Compound, Space group, Method, Remark, Result
orthorhombic Fe2Ni, Pnma, r²SCAN, -, unit cell volume (12 atoms) 137.6 Å³
orthorhombic BaLaLi10, Pmmm, PET-MAD-S 1.6 (machine-learned potential), doubtful: it relaxed to a cell whose proportions differ from the given one's by over 8%, volume of the conventional unit cell 318.1 Å³; number of formula units Z 1
tetragonal Au2PSe4, I-42m, r2SCAN+rVV10+SOC, -, unit cell volume 342.1 Å³; number of atoms in the cell 14
pyrite-type RuS2, -, revPBE, -, unit cell volume (12 atoms) 182.1 Å³; volume per atom 15.18 Å³
monoclinic PtGe2, P2_1/c, r²SCAN, -, unit-cell volume (18 atoms) 326.2 Å³
tetragonal LaFe2SiP, I4mm, HSE06, -, unit cell volume (10 atoms) 154.9 Å³
beta-LaB5O9, -, r²SCAN, -, conventional cell volume 597.0 Å³; number of atoms in the cell 60
α-Ti, P63/mmc, PET-MAD-S 1.6 (machine-learned potential), -, unit cell volume (2 atoms) 34.89 Å³
tetragonal Sc2Ta5VRu8, I4/mmm, PET-OMat-S (machine-learned potential), -, unit cell volume 504.4 Å³; number of formula units Z 2; volume per atom 15.76 Å³
monoclinic K4Au4SnGe, C2, PBEsol, -, conventional cell volume 555.8 Å³; number of atoms in the cell 20
orthorhombic SrAg2SnS4, I222, HSE06, -, volume of the conventional unit cell (Z = 2) 388.9 Å³
TlIn7P8, R3m, r2SCAN+rVV10, -, "conventional cell volume (hexagonal axes, Z = 3) 1244 Å³; volume per atom 25.92 Å³"
tetragonal FePtZnCu, I-4m2, vdW-DF2, -, unit cell volume 118.0 Å³; number of atoms in the cell 8
rhombohedral BiBO3, R3m, r²SCAN, -, "unit cell volume (hexagonal axes, Z = 3) 185.2 Å³; volume per atom 12.35 Å³"
orthorhombic NaAuSe, Cmcm, PBEsol, doubtful: it relaxed to a cell whose proportions differ from the given one's by over 8%, volume of the unit cell 289.6 Å³; number of atoms in the cell 12
monoclinic Al4GeO8, C2/m, rigid-ion Morse (force field), -, conventional cell volume (Z = 2) 248.9 Å³
GaSn2, Fm-3m, PW91, -, unit cell volume 332.3 Å³; number of formula units Z 4
trigonal Al8Si15As9, P3m1, r²SCAN, -, unit cell volume (Z = 2) 1388 Å³
monoclinic LiVF6, C2/m, r²SCAN, -, cell volume 202.4 Å³; number of atoms in the cell 16
tetragonal In2AlN2Sb, I-4m2, PBE, -, volume of the unit cell 226.5 Å³; number of atoms in the cell 12
tetragonal NiCo2Al3, I4/mmm, LDA, doubtful, unit cell volume (24 atoms) 267.3 Å³
rhombohedral SnGeSi6, R3m, PBE, -, volume of the conventional unit cell (hexagonal axes) 539.1 Å³; number of formula units Z 3; volume per atom 22.46 Å³
orthorhombic TaCoCuAl, Pmm2, LDA, -, unit-cell volume (Z = 1) 51.96 Å³
tetragonal YCuOSe, P4/nmm, r²SCAN, -, unit cell volume 131.0 Å³; number of atoms in the cell 8
monoclinic AsSeCl, C2/m, PET-OMat-S+D3(BJ) (machine-learned potential), -, conventional cell volume 292.1 Å³; number of formula units Z 4
monoclinic PbMoO4, P2_1/c, r2SCAN+U, -, cell volume 671.0 Å³; number of formula units Z 8
tetragonal Ti4Mo, I4/m, r²SCAN, -, unit cell volume (10 atoms) 168.5 Å³
rhombohedral LaIr3, R-3m, vdW-DF-cx, -, unit cell volume (hexagonal axes) 658.3 Å³; number of formula units Z 9
Mn4GaAl5, C2/m, r²SCAN, -, cell volume 302.6 Å³; number of formula units Z 2
rhombohedral Li7N2H, R-3m, r²SCAN, -, "volume of the conventional unit cell (hexagonal axes, Z = 3) 319.2 Å³"
monoclinic TiSnS4, C2/m, LDA, -, unit cell volume (12 atoms) 236.9 Å³; volume per atom 19.74 Å³
monoclinic Mn4SiO4(TeO3)Cl2, P2_1/m, r2SCAN+U+rVV10, -, unit cell volume (Z = 2) 439.2 Å³